{"formula": "thallium barium rhenium oxide (TlBa2ReO6)", "sg": "#14", "xc": "r2SCAN", "mass density [g/cm^3]": 7.63, "energy above the convex hull of competing phases [meV/atom]": -3, "cohesive energy [eV per atom]": 5.35}
{"formula": "iron antimonide (Fe3Sb2)", "sg": "#12", "xc": "r2SCAN+rVV10", "mass density [g/cm^3]": 7.06, "energy above the convex hull of competing phases [meV/atom]": 42, "cohesive energy [eV per atom]": 4.03, "D(EF) [per eV per atom]": 0.55}
{"formula": "Au2SbO3", "sg": "#2", "xc": "r2SCAN+rVV10", "mass density [g/cm^3]": 11.63, "energy above the convex hull of competing phases [meV/atom]": 52, "cohesive energy [eV per atom]": 4.00, "D(EF) [per eV per atom]": 0.12}
{"formula": "In0.49Sn0.37Si0.14O1.75 glass", "xc": "r2SCAN+rVV10", "remark": "a learned potential made the glass", "ρ [g/cm^3]": 6.14}
{"formula": "ZnNiSi2O6", "sg": "#15", "xc": "r2SCAN+U", "mass density [g/cm^3]": 4.50, "energy above the convex hull of competing phases [meV/atom]": 40}
{"formula": "strontium molybdenum fluoride (SrMoF6)", "sg": "#12", "xc": "r2SCAN+U", "mass density [g/cm^3]": 3.04}
{"formula": "Al0.75Ge0.2Zr0.05O1.63 glass", "xc": "r2SCAN+rVV10", "remark": "a learned potential made the glass", "ρ [g/cm^3]": 3.684, "modulus of elasticity in tension [GPa]": 130.799, "average cation coordination": 4.696, "average distance between bonded atoms [Å]": 1.830, "formation energy per atom [eV per atom]": -2.898}
{"formula": "Ba-Cu compound BaCu2", "sg": "#191", "xc": "r2SCAN+rVV10", "mass density [g/cm^3]": 6.10, "energy above the convex hull of competing phases [meV/atom]": 42, "cohesive energy [eV per atom]": 3.47, "D(EF) [per eV per atom]": 0.43}
{"formula": "HfMn2AsP", "sg": "#123", "case": "periodic 1/1 multilayer", "xc": "r2SCAN", "mass density [g/cm^3]": 9.514, "average distance from each atom to its closest neighbor [Å]": 2.363, "lattice constant a [Å]": 3.890, "unit-cell edge length c [Å]": 9.097, "average bond length from P to its 5 closest atoms [Å]": 2.212, "average bond length from As to its 5 closest atoms [Å]": 2.304}
{"formula": "ZnAl4As4Se", "sg": "R3m", "xc": "r2SCAN", "mass density [g/cm^3]": 4.01, "energy above the convex hull of competing phases [meV/atom]": 4, "cohesive energy [eV per atom]": 3.65}
{"formula": "MgCdSi2As4", "sg": "#82", "xc": "r2SCAN", "mass density [g/cm^3]": 4.33, "energy above the convex hull of competing phases [meV/atom]": -2}